Calculated properties

Ca2Mg2In2N [I41/amd], (101) surface, ending in Mg over CaN, Mg and In / DFT (r2SCAN) / E_surf: 0.74 J/m^2
AlSi7C8 [F-43m], (111) surface / DFT (r2SCAN) / E_surf: 3.15 J/m^2
ZnTiN2 (11-20) [P3m1], top layer ZnTiN2, then ZnTiN2 / DFT (r2SCAN) / E_surf: 1.52 J/m^2
SrCu2Ge2 [I4/mmm], (101) surface, ending in half a plane of Sr over Cu / DFT (r2SCAN) / E_surf: 1.04 J/m^2
Ag2CdSiTe4 [Pc], (010) surface / DFT (r2SCAN) / E_surf: 0.17 J/m^2
Mn3Ni2 (1 0 1) [P4/mmm], thickness t = 10.8 Å / AM05 (remark: doubtful: it includes the strain energy of another functional's geometry) / E_surf: 2.50 J/m^2
Ni2Mn3O8 [C2/m], (100) surface / DFT (PBEsol) / E_surf: 0.53 J/m^2
ScZrTe (0 0 1) [P4/nmm], thickness t = 7.9 Å / r2SCAN+SOC (remark: doubtful: it includes the strain energy of another functional's geometry) / E_surf: 1.09 J/m^2
La2ZnSi (0 1 0) [P2_1/m], thickness t = 6.2 Å / MACE-MPA-0 (machine-learned potential) / E_surf: 0.85 J/m^2
CdTa2O6 [Pnma], (100) surface / DFT (r2SCAN) / E_surf: 1.24 J/m^2
FeAl (1 1 0) [P4/mmm] / DFT (r2SCAN) / E_surf: 1.90 J/m^2
ZrTiC (0 0 1) [Imma] / DFT (r2SCAN) / E_surf: 1.94 J/m^2
hexagonal MnPtGa (10-12) / DFT (r2SCAN) / E_surf: 1.33 J/m^2
CaSiP2 (1 1 0) [I-42d], top layer P, then CaSi / DFT (r2SCAN) / E_surf: 0.73 J/m^2
Co3Ga2 [P4/mmm], (110) surface, 5.9 Å film / DFT (PBEsol) / E_surf: 1.89 J/m^2
Ga2AlP2Sb (0 1 0) [Cm], thickness t = 6.0 Å / DFT (PBEsol) / E_surf: 0.79 J/m^2